{"compound": "LiPdP", "space_group": "F-43m", "method": "DFT (PBEsol)", "volume of the unit cell (12 atoms) [Å³]": 173.5, "volume per atom [Å³]": 14.46}